DFT results

Within r2SCAN+rVV10, the La₄O₄N(0001) surface (R3̄m) is found to have a work function Φ of 2.82 eV.
Within r²SCAN, the (100) surface of Tb3InN (Pm-3m) (ending in TbIn over Tb2N) is found to have a work function Φ of 3.14 eV.
The (110) surface of Co9Si4B2 (I-42m) (ending in CoSi2 over 2 Co) was studied in r²SCAN, where its work function Φ equals 4.85 eV.
Within r²SCAN, the L12 ScPt₃(110) surface (Pm3̄m) (top layer 2 Pt, then ScPt) is found to have a work function Φ of 4.77 eV.
the Lu₃GeS₂(010) surface (Immm) was studied in r²SCAN, where its work function Φ equals 2.87 eV.
The (11-20) surface of Ca3Au4 (R-3) was studied in r2SCAN+rVV10, where its work function Φ equals 3.45 eV.
Within r2SCAN+D3(BJ)-ATM, the TiNbCAs(112̄0) surface (P3̄m1) (4.9 Å thin film) is found to have a work function Φ of 4.14 eV.
Within r²SCAN, the Mn₄Co₅Ga(100) surface (P4/mmm) (top layer Mn₄Ga, then 5 Co) is found to have a work function Φ of 3.85 eV.
Within r²SCAN, the (102) surface of Sc3RuRh2Ge3 (Amm2) (ending in RuGe over Sc) is found to have a work function Φ of 4.31 eV.
the Ta₂N(202̄1) surface (P3̄1m) was studied in r²SCAN, where its work function Φ equals 3.64 eV.
the Ho₃Co₄Ga₄(121) surface (Immm) was studied in r²SCAN, where its work function Φ equals 3.91 eV.
Within r²SCAN, the Ag₂NiCr₃Se₈(101̄1) surface (R3̄m) (top layer a half layer of Se, then Se) is found to have a work function Φ of 5.66 eV.